According to CAM-B3LYP, MgAg2ZrSe4 [I-42m] has a unit-cell volume (16 atoms) of 449.7 Å³.

At the PBE+D3 level, ordered In0.5Al0.5Sb [P3m1, no. 156] shows a unit-cell volume of 130.7 Å³, a number of atoms in the cell of 4 and a volume per atom of 32.67 Å³.

According to r2SCAN, Cu14IrNi [Amm2, no. 38] has a unit-cell volume of 371.2 Å³ and a number of formula units Z of 2.

At the r2SCAN+rVV10 level, Sr3Sb2O3Te3 [R3m] shows a unit-cell volume (hexagonal axes, Z = 3) of 867.2 Å³ and a volume per atom of 26.28 Å³.

According to r2SCAN+rVV10, La8P3OSe4 [R-3m, no. 166] has a unit-cell volume (hexagonal axes, Z = 3) of 1272 Å³ and a volume per atom of 26.50 Å³.

According to r2SCAN+D3(BJ), Sc2BiSbTe6 [Cm] has a unit-cell volume of 631.5 Å³, a number of atoms in the cell of 20 and a volume per atom of 31.57 Å³.

At the PBEsol level, Al4V2Hf [I4/mmm, no. 139] shows a unit-cell volume of 215.3 Å³ and a number of formula units Z of 2.

At the PBEsol level, Ba3SSe2 [P-3m1] shows a unit-cell volume of 205.3 Å³ and a number of atoms in the cell of 6.